DFT results

crystal; symmetry; theory; remark; magnetic moment [μB/formula unit]
HgNi2O4; I41/a, No. 88; r2SCAN+U; -; 2.00
Zr2VFe3; P63/mmc, No. 194; DFT (PBEsol); -; 2.27
Ni2AuSn4; R-3m, No. 166; r2SCAN meta-GGA; -; 0.00
FeNi5; P-3m1, No. 164; WC; another spin order may be lower; 5.79